DFT results

[DFT-r2SCAN] Ca3Au7Sn2Ge2 in Imm2: C44 = 31.2 GPa, C55 = 35.7 GPa, C66 = 26.3 GPa
[DFT-r2SCAN] CuBaO₂ in R3̄m, No. 166: C11 = 65.2 GPa, C12 = 36.4 GPa, C13 = 43.8 GPa, C33 = 108 GPa, C44 = 7.6 GPa, C14 = -4.8 GPa
[DFT-r2SCAN] Al₂Ba₃Si₄ in C2/m, No. 12: C44 = 43.1 GPa, C55 = 40.4 GPa, C66 = 42.2 GPa, C15 = -8.7 GPa, C25 = -5.7 GPa, C35 = -8.4 GPa
[DFT-r2SCAN] TlEuMo2O8 in P4/nnc: C11 = 77.4 GPa, C12 = 26.5 GPa, C13 = 42.0 GPa, C33 = 106 GPa, C44 = 38.3 GPa, C66 = 26.3 GPa
[DFT-r2SCAN] La5Pt2Si2 in Cmce (remark: elastically unstable): C44 = 11.6 GPa, C55 = 11.1 GPa, C66 = -3.3 GPa
[r2SCAN+rVV10] C₂₀H₂₀N₆NiO₁₀ in P1̄, No. 2: C24 = -4.6 GPa, C25 = 3.3 GPa, C26 = -2.8 GPa, C34 = -4.8 GPa, C35 = 9.9 GPa, C36 = -4.2 GPa
[DFT-r2SCAN] Cu₁₃Ge₂ in P1̄, No. 2: C11 = 235 GPa, C12 = 105 GPa, C13 = 119 GPa, C22 = 247 GPa, C23 = 98.1 GPa, C33 = 229 GPa
[DFT-r2SCAN] Zn₂SiF₈ in C2/m, No. 12: C46 = 3.4 GPa
[DFT-r2SCAN] CaSF in Cmce: C44 = 64.0 GPa, C55 = 28.9 GPa, C66 = 27.2 GPa
[DFT-r2SCAN] NbCrPt6 in P4/mmm: C11 = 346 GPa, C12 = 199 GPa, C13 = 198 GPa, C33 = 346 GPa, C44 = 128 GPa, C66 = 135 GPa
[r2SCAN+rVV10] Ba11Sb10 in Immm: C11 = 70.5 GPa, C12 = 18.5 GPa, C13 = 19.5 GPa, C22 = 63.9 GPa, C23 = 19.2 GPa, C33 = 43.0 GPa
[DFT-r2SCAN] In₃Pd₅ in Cmmm, No. 65: C11 = 171 GPa, C12 = 130 GPa, C13 = 135 GPa, C22 = 177 GPa, C23 = 109 GPa, C33 = 185 GPa
[r2SCAN+U] Mn₂GdO₅ in Pbam, No. 55: C11 = 206 GPa, C12 = 110 GPa, C13 = 119 GPa, C22 = 362 GPa, C23 = 119 GPa, C33 = 350 GPa
[r2SCAN+rVV10] CaNaBr₃ in R3̄, No. 148: C11 = 35.4 GPa, C12 = 19.3 GPa, C13 = 17.8 GPa, C33 = 32.0 GPa, C44 = 10.4 GPa, C14 = -1.1 GPa
[DFT-r2SCAN] Sn₂PtY₂ in C2/m, No. 12: C44 = 52.9 GPa, C55 = 37.7 GPa, C66 = 41.5 GPa, C15 = -0.6 GPa, C25 = 12.4 GPa, C35 = 6.5 GPa
[DFT-r2SCAN] Na2Zn2O3 in P21/c: C44 = 32.4 GPa, C55 = 31.6 GPa, C66 = 37.7 GPa, C15 = 7.2 GPa, C25 = 4.2 GPa, C35 = 3.8 GPa
[r2SCAN+rVV10] Ag₂Rb₂GeS₄ in C2/c, No. 15: C11 = 34.5 GPa, C12 = 15.6 GPa, C13 = 15.9 GPa, C22 = 39.9 GPa, C23 = 20.0 GPa, C33 = 44.1 GPa
[DFT-r2SCAN] PdV₂N in Pmmn, No. 59: C44 = 94.0 GPa, C55 = 53.4 GPa, C66 = 113 GPa
[DFT-r2SCAN] Y₃SiS₂ in Immm, No. 71: C44 = 43.7 GPa, C55 = 84.2 GPa, C66 = 46.2 GPa
[r2SCAN+rVV10] ordered Mg₀.₅Zn₀.₅Te in Pmc2₁, No. 26: C11 = 68.8 GPa, C12 = 33.9 GPa, C13 = 26.9 GPa, C22 = 69.8 GPa, C23 = 29.7 GPa, C33 = 80.2 GPa
[DFT-r2SCAN] Zn₉Ag₂Hf in R3̄m, No. 166: C11 = 163 GPa, C12 = 95.2 GPa, C13 = 59.9 GPa, C33 = 184 GPa, C44 = 32.8 GPa, C14 = 11.9 GPa
[DFT-r2SCAN] TlVO₂(SO₄)·3H₂O in P2₁, No. 4: C11 = 143 GPa, C12 = 15.7 GPa, C13 = 27.0 GPa, C22 = 44.8 GPa, C23 = 20.7 GPa, C33 = 50.7 GPa
[DFT-r2SCAN] CaBiTeO6 in P-31c: C11 = 204 GPa, C12 = 112 GPa, C13 = 53.5 GPa, C33 = 89.3 GPa, C44 = 44.4 GPa, C15 = 6.0 GPa
[DFT-r2SCAN] Ga₂Mg₃Ca in Immm, No. 71: C44 = 24.8 GPa, C55 = 29.2 GPa, C66 = 42.5 GPa
[DFT-r2SCAN] MgCa₃O in Pm3̄m, No. 221: C11 = 60.2 GPa, C12 = 36.0 GPa, C44 = 44.2 GPa
[DFT-r2SCAN] ordered In₃.₅Ga₁.₅Sn in P2/m, No. 10 (remark: elastically unstable): C46 = -3.2 GPa
[DFT-r2SCAN] La6Al2O in Fm-3m: C11 = 80.3 GPa, C12 = 22.1 GPa, C44 = 25.2 GPa
[r2SCAN+U] MgFeSiO4 in Pnma: C44 = 71.9 GPa, C55 = 67.1 GPa, C66 = 27.0 GPa
[DFT-r2SCAN] Fe₃Y₄B₆ in C2/m, No. 12: C46 = -7.4 GPa
[DFT-r2SCAN] Ni4CuSi in C2/m: C46 = -23.7 GPa
[DFT-r2SCAN] RhZnSr₂O₆ in P2₁/c, No. 14: C46 = -2.6 GPa
[DFT-r2SCAN] YCa₂SrS₄ in P2/m, No. 10: C46 = 15.3 GPa